{"compound": "Bi2La4SbN2", "space_group": "C2/m", "method": "r²SCAN+rVV10", "La 5d contribution to N(EF) in states per eV per La atom": 0.081, "La 4f contribution to N(EF) in states per eV per La atom": 0.018, "Bi 6s contribution to N(EF) in states per eV per Bi atom": 0.005, "Bi 6p contribution to N(EF) in states per eV per Bi atom": 0.34, "Sb 5s contribution to N(EF) in states per eV per Sb atom": 0.005, "Sb 5p contribution to N(EF) in states per eV per Sb atom": 0.090}
{"compound": "CoWB", "space_group": "P21/m", "method": "DFT-r2SCAN", "W 5d contribution to N(EF) in states per eV per W atom": 0.53, "Co 3d contribution to N(EF) in states per eV per Co atom": 0.69, "B 2p contribution to N(EF) in states per eV per B atom": 0.093}
{"compound": "AgPd", "space_group": "P-6m2", "method": "DFT-r2SCAN", "Pd 4d contribution to N(EF) in states per eV per Pd atom": 0.72, "Ag 4d contribution to N(EF) in states per eV per Ag atom": 0.034}
{"compound": "NbVNiIr", "space_group": "Pmmm", "method": "DFT-r2SCAN", "Nb 4d contribution to N(EF) in states per eV per Nb atom": 0.70, "V 3d contribution to N(EF) in states per eV per V atom": 1.02, "Ni 3d contribution to N(EF) in states per eV per Ni atom": 0.40, "Ir 5d contribution to N(EF) in states per eV per Ir atom": 0.32}
{"compound": "In2Ir2RhY3Ge", "space_group": "Amm2", "method": "DFT-r2SCAN", "Y 4d contribution to N(EF) in states per eV per Y atom": 0.63, "Rh 4d contribution to N(EF) in states per eV per Rh atom": 0.47, "Ir 5d contribution to N(EF) in states per eV per Ir atom": 0.43, "In 5s contribution to N(EF) in states per eV per In atom": 0.042, "In 5p contribution to N(EF) in states per eV per In atom": 0.60, "Ge 4s contribution to N(EF) in states per eV per Ge atom": 0.034}
{"compound": "ZnGa3Al12", "space_group": "P4/mmm", "method": "DFT-r2SCAN", "Zn 3d contribution to N(EF) in states per eV per Zn atom": 0.018, "Ga 4s contribution to N(EF) in states per eV per Ga atom": 0.12, "Ga 4p contribution to N(EF) in states per eV per Ga atom": 0.21, "Al 3p contribution to N(EF) in states per eV per Al atom": 0.22}
{"compound": "Pt6ZrSc5", "space_group": "Immm", "method": "DFT-r2SCAN", "Sc 3d contribution to N(EF) in states per eV per Sc atom": 0.66, "Zr 4d contribution to N(EF) in states per eV per Zr atom": 0.92, "Pt 5d contribution to N(EF) in states per eV per Pt atom": 0.28}
{"compound": "Pt7Ag3", "space_group": "Amm2", "method": "DFT-r2SCAN", "Pt 5d contribution to N(EF) in states per eV per Pt atom": 1.22, "Ag 4d contribution to N(EF) in states per eV per Ag atom": 0.15}
{"compound": "RuHoGe", "space_group": "Pnma", "method": "DFT-r2SCAN", "Ho 5d contribution to N(EF) in states per eV per Ho atom": 0.70, "Ru 4d contribution to N(EF) in states per eV per Ru atom": 0.90, "Ge 4s contribution to N(EF) in states per eV per Ge atom": 0.024, "Ge 4p contribution to N(EF) in states per eV per Ge atom": 0.49}
{"compound": "ZnRh6V", "space_group": "P4/mmm", "method": "DFT-r2SCAN", "V 3d contribution to N(EF) in states per eV per V atom": 1.14, "Rh 4d contribution to N(EF) in states per eV per Rh atom": 1.02, "Zn 3d contribution to N(EF) in states per eV per Zn atom": 0.040}
{"compound": "Ti6Rh5Ga", "space_group": "Immm", "method": "DFT-r2SCAN", "Ti 3d contribution to N(EF) in states per eV per Ti atom": 1.18, "Rh 4d contribution to N(EF) in states per eV per Rh atom": 0.39, "Ga 4s contribution to N(EF) in states per eV per Ga atom": 0.019, "Ga 4p contribution to N(EF) in states per eV per Ga atom": 0.20}
{"compound": "InPd6Mg", "space_group": "I4mm", "method": "DFT-r2SCAN", "Pd 4d contribution to N(EF) in states per eV per Pd atom": 0.86, "In 5s contribution to N(EF) in states per eV per In atom": 0.15, "In 5p contribution to N(EF) in states per eV per In atom": 0.14}
{"compound": "Sr2MgPt4In3", "space_group": "P-4m2", "method": "DFT-r2SCAN", "Sr 4d contribution to N(EF) in states per eV per Sr atom": 0.36, "Pt 5d contribution to N(EF) in states per eV per Pt atom": 0.27, "In 5s contribution to N(EF) in states per eV per In atom": 0.096, "In 5p contribution to N(EF) in states per eV per In atom": 0.53}
{"compound": "Al4CuRh2", "space_group": "P4/mmm", "method": "DFT-r2SCAN", "Rh 4d contribution to N(EF) in states per eV per Rh atom": 0.46, "Cu 3d contribution to N(EF) in states per eV per Cu atom": 0.13, "Al 3p contribution to N(EF) in states per eV per Al atom": 0.33}
{"compound": "Ga3Pt4YLa2", "space_group": "P-4m2", "method": "DFT-r2SCAN", "La 5d contribution to N(EF) in states per eV per La atom": 0.71, "La 4f contribution to N(EF) in states per eV per La atom": 0.087, "Y 4d contribution to N(EF) in states per eV per Y atom": 0.58, "Pt 5d contribution to N(EF) in states per eV per Pt atom": 0.37, "Ga 4s contribution to N(EF) in states per eV per Ga atom": 0.042, "Ga 4p contribution to N(EF) in states per eV per Ga atom": 0.47}
{"compound": "PdNi8Sc3", "space_group": "R3m", "method": "DFT-r2SCAN", "Sc 3d contribution to N(EF) in states per eV per Sc atom": 0.52, "Ni 3d contribution to N(EF) in states per eV per Ni atom": 0.82, "Pd 4d contribution to N(EF) in states per eV per Pd atom": 0.24}
{"compound": "AlAu3Pd12", "space_group": "P4/mmm", "method": "DFT-r2SCAN", "Pd 4d contribution to N(EF) in states per eV per Pd atom": 1.17, "Au 5d contribution to N(EF) in states per eV per Au atom": 0.17, "Al 3p contribution to N(EF) in states per eV per Al atom": 0.19}
{"compound": "LaIr2Zn9", "space_group": "I41/amd", "method": "DFT-r2SCAN", "La 5d contribution to N(EF) in states per eV per La atom": 0.99, "La 4f contribution to N(EF) in states per eV per La atom": 0.15, "Ir 5d contribution to N(EF) in states per eV per Ir atom": 0.51, "Zn 3d contribution to N(EF) in states per eV per Zn atom": 0.011}
{"compound": "Ni15Al4Si", "space_group": "P4/mmm", "method": "DFT-r2SCAN", "Ni 3d contribution to N(EF) in states per eV per Ni atom": 0.65, "Al 3p contribution to N(EF) in states per eV per Al atom": 0.14, "Si 3p contribution to N(EF) in states per eV per Si atom": 0.17}
{"compound": "La8P3NTe4", "space_group": "R-3m", "method": "r²SCAN+rVV10", "La 5d contribution to N(EF) in states per eV per La atom": 0.62, "La 4f contribution to N(EF) in states per eV per La atom": 0.077, "P 3p contribution to N(EF) in states per eV per P atom": 0.054, "N 2p contribution to N(EF) in states per eV per N atom": 0.037, "Te 5s contribution to N(EF) in states per eV per Te atom": 0.002, "Te 5p contribution to N(EF) in states per eV per Te atom": 0.069}
{"compound": "Ag6AsF12", "space_group": "R-3", "method": "DFT-r2SCAN", "Ag 4d contribution to N(EF) in states per eV per Ag atom": 0.78, "As 4s contribution to N(EF) in states per eV per As atom": 0.004, "As 4p contribution to N(EF) in states per eV per As atom": 0.004, "F 2p contribution to N(EF) in states per eV per F atom": 0.15}
{"compound": "CuMgLaSi2", "space_group": "I-4m2", "method": "DFT-r2SCAN", "La 5d contribution to N(EF) in states per eV per La atom": 0.50, "La 4f contribution to N(EF) in states per eV per La atom": 0.11, "Cu 3d contribution to N(EF) in states per eV per Cu atom": 0.089, "Si 3p contribution to N(EF) in states per eV per Si atom": 0.24}
{"compound": "Zn3RhSr", "space_group": "P4/nmm", "method": "DFT-r2SCAN", "Sr 4d contribution to N(EF) in states per eV per Sr atom": 0.56, "Rh 4d contribution to N(EF) in states per eV per Rh atom": 0.28, "Zn 3d contribution to N(EF) in states per eV per Zn atom": 0.007}
{"compound": "Hf4C2Te", "space_group": "R-3m", "method": "DFT-r2SCAN", "Hf 5d contribution to N(EF) in states per eV per Hf atom": 0.63, "C 2p contribution to N(EF) in states per eV per C atom": 0.14, "Te 5s contribution to N(EF) in states per eV per Te atom": 0.014, "Te 5p contribution to N(EF) in states per eV per Te atom": 0.19}
{"compound": "Co3FeZr4", "space_group": "I4/mmm", "method": "DFT-r2SCAN", "Zr 4d contribution to N(EF) in states per eV per Zr atom": 0.56, "Fe 3d contribution to N(EF) in states per eV per Fe atom": 0.36, "Co 3d contribution to N(EF) in states per eV per Co atom": 0.20}
{"compound": "Mn12Sc2Si7", "space_group": "P-6", "method": "DFT-r2SCAN", "Sc 3d contribution to N(EF) in states per eV per Sc atom": 0.31, "Mn 3d contribution to N(EF) in states per eV per Mn atom": 0.44, "Si 3p contribution to N(EF) in states per eV per Si atom": 0.14}
{"compound": "Ir5Ti2Si", "space_group": "Pbam", "method": "DFT-r2SCAN", "Ti 3d contribution to N(EF) in states per eV per Ti atom": 0.16, "Ir 5d contribution to N(EF) in states per eV per Ir atom": 0.32, "Si 3p contribution to N(EF) in states per eV per Si atom": 0.047}
{"compound": "TiLaGe", "space_group": "P4/nmm", "method": "DFT-r2SCAN", "La 5d contribution to N(EF) in states per eV per La atom": 0.51, "La 4f contribution to N(EF) in states per eV per La atom": 0.056, "Ti 3d contribution to N(EF) in states per eV per Ti atom": 0.72, "Ge 4s contribution to N(EF) in states per eV per Ge atom": 0.008, "Ge 4p contribution to N(EF) in states per eV per Ge atom": 0.10}
{"compound": "GaZnCa", "space_group": "P63/mmc", "method": "DFT-r2SCAN", "Ca 3d contribution to N(EF) in states per eV per Ca atom": 0.38, "Zn 3d contribution to N(EF) in states per eV per Zn atom": 0.013, "Ga 4s contribution to N(EF) in states per eV per Ga atom": 0.012, "Ga 4p contribution to N(EF) in states per eV per Ga atom": 0.64}
{"compound": "Zr4CON2", "space_group": "P2/m", "method": "DFT-r2SCAN", "Zr 4d contribution to N(EF) in states per eV per Zr atom": 0.45, "C 2p contribution to N(EF) in states per eV per C atom": 0.094, "O 2p contribution to N(EF) in states per eV per O atom": 0.069, "N 2p contribution to N(EF) in states per eV per N atom": 0.091}
{"compound": "ZnAgCa", "space_group": "C2/m", "method": "DFT-r2SCAN", "Ca 3d contribution to N(EF) in states per eV per Ca atom": 0.57, "Ag 4d contribution to N(EF) in states per eV per Ag atom": 0.033, "Zn 3d contribution to N(EF) in states per eV per Zn atom": 0.005}
{"compound": "AlRh5Zr2B2", "space_group": "P4/mbm", "method": "DFT-r2SCAN", "Zr 4d contribution to N(EF) in states per eV per Zr atom": 0.56, "Rh 4d contribution to N(EF) in states per eV per Rh atom": 0.37, "Al 3p contribution to N(EF) in states per eV per Al atom": 0.13, "B 2p contribution to N(EF) in states per eV per B atom": 0.13}